TM gives Ta3WSi2 in Fmm2 a cell volume V (Z = 4) of 372.0 Å³. PET-OMat-S (machine-learned potential) gives cubic perovskite LaAlO3 a unit cell volume (5 atoms) of 55.31 Å³. CHGNet 0.3.0 (machine-learned potential) predicts that BaPb3-type YAl3 has a cell volume V (hexagonal axes, 36 atoms) of 705.3 Å³. DFT (r2SCAN) predicts that dolomite (CaMg(CO3)2) has a unit cell volume (hexagonal axes) of 319.2 Å³ and a number of formula units Z of 3.